We ran r²SCAN on cubic Ca$_3$MgO$_4$ (calcium magnesium oxide) (space group Pm$\bar{3}$m) and found that its net moment per formula unit is 0.00 μB. When triclinic MoWIn$_2$O$_8$ (molybdenum tungsten indium oxide) (space group P$\bar{1}$) is calculated with r²SCAN (remark: another spin order may be lower), the net moment per formula unit is 1.99 μB. When RbUO3 (space group Pm-3m) is calculated with r²SCAN+U, the net moment per formula unit is 0.00 μB. When tetragonal ZnMoO$_4$ (zinc molybdate) (space group I4$_1$md) is calculated with r²SCAN, the net moment per formula unit is 0.00 μB. When hexagonal AuBi$_2$I (gold bismuth iodide) (space group P6$_3$/mmc) is calculated with r²SCAN, the net moment per formula unit is 0.00 μB. When La2SbO5 (space group Pc) is calculated with r²SCAN+rVV10, the net moment per formula unit is 0.00 μB. We ran HSE06 on Sr2GaSbO6 (space group Fm-3m) and found that its net moment per formula unit is 0.00 μB. We ran r²SCAN on orthorhombic HfGe$_2$ (hafnium digermanide) (space group Cmcm) and found that its net moment per formula unit is 0.00 μB. When tetragonal MgHgSn$_2$P$_4$ (magnesium mercury tin phosphide) (space group I$\bar{4}$) is calculated with HSEsol, the net moment per formula unit is 0.00 μB. When MoVS2Se2 (space group P3m1) is calculated with LDA, the net moment per formula unit is 0.00 μB. We ran PBE on rhombohedral Eu$_2$IP (space group R$\bar{3}$m) and found that its net moment per formula unit is 14.0 μB. We ran HSE06 on orthorhombic TiV$_3$O$_8$ (titanium vanadium oxide) (space group Immm) (remark: another spin order may be lower) and found that its net moment per formula unit is 3.0 μB. When tetragonal Nb$_2$MoGe$_2$ (niobium molybdenum germanide) (space group P4/mbm) is calculated with r²SCAN, the net moment per formula unit is 0.00 μB. We ran PBEsol on rhombohedral AsSYZr (space group R3m) and found that its net moment per formula unit is 0.00 μB. We ran r²SCAN on rhombohedral K$_2$SrNb$_6$F$_{18}$ (potassium strontium niobium fluoride) (space group R$\bar{3}$) and found that its net moment per formula unit is 0.00 μB. When orthorhombic B$_3$MnNiO$_7$ (space group Cmme) is calculated with PBE+U (remark: another spin order may be lower), the net moment per formula unit is 6.0 μB. When monoclinic NaAu$_3$O$_4$ (sodium gold oxide) (space group P2$_1$/c) is calculated with r²SCAN, the net moment per formula unit is 0.00 μB. When orthorhombic Rh$_3$Co$_4$Ni intermetallic (space group Pmm2) is calculated with PBEsol (remark: another spin order may be lower), the net moment per formula unit is 8.79 μB. When tetragonal Cs$_4$VSe$_4$ (cesium vanadium selenide) (space group P4$_2$/nmc) is calculated with r²SCAN (remark: the magnetic order is undecided), the net moment per formula unit is 1.00 μB. We ran r²SCAN on trigonal Ge$_2$OsS$_{14}$Sm$_6$ (space group P3) (remark: 4f moments left out) and found that its net moment per formula unit is 0.00 μB. When orthorhombic LaSn intermetallic (space group Cmcm) is calculated with r²SCAN+rVV10, the net moment per formula unit is 0.00 μB. When rhombohedral Ba$_8$HgN$_4$ (barium mercury nitride) (space group R$\bar{3}$m) is calculated with r²SCAN+rVV10 (remark: the magnetic order is undecided), the net moment per formula unit is 0.00 μB. We ran r²SCAN+rVV10 on orthorhombic WO$_2$I$_2$ (tungsten dioxydiiodide) (space group Imm2) and found that its net moment per formula unit is 0.00 μB. We ran PBE on cubic LiGd$_2$Cu intermetallic (space group Fm$\bar{3}$m) and found that its net moment per formula unit is 0.00 μB. We ran r²SCAN on TiW2Ni2Ir5 (space group Amm2) and found that its net moment per formula unit is 0.00 μB. When orthorhombic Cl$_4$Cr$_4$OSe$_3$ (space group Pmm2) is calculated with HSEsol (remark: another spin order may be lower), the net moment per formula unit is 12.08 μB. We ran mBJ on super-tetragonal bismuth ferrite and found that its net moment per formula unit is 0.00 μB. We ran r²SCAN+U+rVV10 on trigonal RbTlWCl$_6$ (rubidium thallium tungsten chloride) (space group P$\bar{3}$1c) and found that its net moment per formula unit is 0.00 μB. When triclinic Ag$_5$Cl$_7$ (silver chloride) (space group P$\bar{1}$) is calculated with HSE06, the net moment per formula unit is 2.00 μB. We ran r²SCAN on rhombohedral Na$_2$MgCuF$_6$ (sodium magnesium copper fluoride) (space group R3) (remark: another spin order may be lower) and found that its net moment per formula unit is 1.0 μB. When cubic MgTiIrGa intermetallic (space group F$\bar{4}$3m) is calculated with r²SCAN, the net moment per formula unit is 0.00 μB. We ran r²SCAN on Pt11CuGe24 (space group P2/m) and found that its net moment per formula unit is 0.00 μB.